Computed values

1. Fe₁₁O₁₂ (P1̄): r²SCAN+U energy gain of the lowest magnetic state found (collinear or noncollinear) over the trial's own order 0.0 meV per magnetic atom, energy lowering due to spin noncollinearity with the structure frozen 0.0 meV per magnetic atom, energy lowering from the most stable collinear to a non-collinear spin structure 0.0 meV per magnetic atom, noncoplanar energy gain ΔE vs. the lowest collinear or coplanar spin arrangement 0.0 meV per magnetic atom, energy gain of the most stable spin configuration, collinear or otherwise, over ferromagnetic alignment 52 meV per magnetic atom, magnetization allowing for noncollinear spins 0.00 T